First-principles data

At the r2SCAN meta-GGA level, tetragonal Ag1 Ca6 Pd1 (space group #139) shows an imaginary dielectric function ε2 (interband only) at 0.5 eV of 62, an imaginary dielectric function ε2 (interband only) at 0.75 eV of 38, an imaginary dielectric function ε2 (interband only) at 1 eV of 21, an imaginary dielectric function ε2 (interband only) at 1.25 eV of 12, an imaginary dielectric function ε2 (interband only) at 1.5 eV of 11 and an imaginary dielectric function ε2 (interband only) at 2 eV of 4.6.
At the r2SCAN + spin-orbit coupling level, hexagonal In1 Mo3 Te3 (space group #176) (remark: The undoped crystal's own electrons and holes change the coefficient by 10 μV/K or more up to 10²⁰ per cm³ at 300 K, up to 10²⁰ at 600 K and up to 10²⁰ at 900 K, and the second set's often at heavier doping and lower temperature too. Those values, of which some even have their sign reversed, hang on the overlap, and on giving electrons and holes the same relaxation time. r2SCAN can close a real gap) shows a number density of carriers of each sign without doping at 300 K of 5.5e+19 cm⁻³, a number density of carriers of each sign without doping at 600 K of 9.4e+19 cm⁻³ and a number density of carriers of each sign without doping at 900 K of 1.6e+20 cm⁻³.
According to r2SCAN meta-GGA, orthorhombic Nb6 Ta5 W1 (space group #71) has a reflectance at 450 nm of 50 %, a reflectance at 550 nm of 48 %, a reflectance at 633 nm of 50 % and a reflectance at 650 nm of 51 %.
At the r2SCAN meta-GGA level, orthorhombic Pd4 S1 Sr5 (space group #71) shows a density ρ of 5.39 g/cm^3, an energy above the convex hull of competing phases of 35 meV atom⁻¹, an E_coh of 3.78 eV per atom and an electronic density of states at the Fermi level N(EF) of 0.12 per eV per atom.
According to r2SCAN+rVV10, rhombohedral As1 Cu1 Sb1 Te1 (space group #166) has an imaginary dielectric function ε2 (interband only) at 0.5 eV of 30, an imaginary dielectric function ε2 (interband only) at 0.75 eV of 25, an imaginary dielectric function ε2 (interband only) at 1 eV of 18, an imaginary dielectric function ε2 (interband only) at 1.25 eV of 8.4, an imaginary dielectric function ε2 (interband only) at 1.5 eV of 9.2 and an imaginary dielectric function ε2 (interband only) at 2 eV of 9.5.
According to r2SCAN meta-GGA, monoclinic Al5 Cu1 Se8 (space group #5) (at 600 K) has a third-order anharmonic force in classically sampled thermal configurations as a percent of the harmonic force of 25, a percentage share of four-phonon interactions in the scattering of heat-conducting phonons of 17 and a wave-like tunneling share of κL in percent of 7.
At the r2SCAN meta-GGA level, Nb8Ga (space group Fmmm) shows a shear elastic modulus of 48.2 GPa, an elastic modulus (E) of 132 GPa, a Poisson ratio of 0.37, a density ρ of 8.46 g/cm^3, a hydrostatic bulk modulus of 173 GPa and a universal elastic anisotropy index of 0.12.
At the r2SCAN+U shifted to the HSE06 gap level, rhombohedral F6 K4 V1 (space group #167) shows a photon energy hν at the 1 per micron onset of direct absorption of 4.73 eV, a calculated absorption onset relative to the band gap of 1.55 eV, a photon energy hν at the 10 per micron onset of direct absorption of 8.46 eV, an absorption coefficient at 589 nm from direct transitions of 0.00 per μm and a limiting efficiency of a 0.5-micrometre-thick solar cell based on the direct absorption spectrum of 0.0 %.
At the r2SCAN meta-GGA level, a slab model of the (110) surface of Fe2 Mn1 Ni2 Pd1 (about 7 Å thick, with Co for the outermost Mn) shows a work function Φ of 4.57 eV.
At the HSE12 level, AlNi2In (space group P63/mmc) shows a calculated band gap of 0.00 eV.
At the r2SCAN+U with independent particles and r2SCAN+U's gap, where absorption reaches 1 per μm level, trigonal Mg2 O3 V1 (space group #164) (remark: by direct transitions alone, 0.93 eV above the indirect gap) shows a photon energy at α = 1 × 10⁴ cm⁻¹ of 3.38 eV.
According to r2SCAN meta-GGA, hexagonal Cu1 Gd3 S7 Si1 (space group #173) has a mean Gd Bader volume of 16.6 Å3, a mean Cu Bader volume of 12.7 Å3, a mean Si Bader volume of 5.3 Å3 and a mean S Bader volume of 25.5 Å3.
At the r2SCAN meta-GGA level, spinel ZnAl2Se4 (at 300 K) shows a wavenumber below which modes carry 50% of the heat in a polycrystal with 100 nm grains of 66 1/cm and a wavenumber below which modes carry 90% of the heat in a polycrystal with 100 nm grains of 152 1/cm.
According to r2SCAN+SOC, hexagonal B6 Mg1 Ti2 (space group #191) has a calculated band gap of 0.00 eV.
At the DFT-LDA level, hexagonal Cu1 Ge1 Zn2 (space group #194) shows a density of electronic states g(E) within roughly 0.2 eV on either side of the Fermi level of 0.304 states/eV per atom.
According to r2SCAN+rVV10, a random alloy of GaSb0.111P0.889 (space group F-43m) has an atomic volume of 20.9 Å^3/atom.